DFT results

When BaCuO$_{2}$ in No. 194 is calculated with r²SCAN+U, the total magnetic moment per atom is 0.00 μB per atom.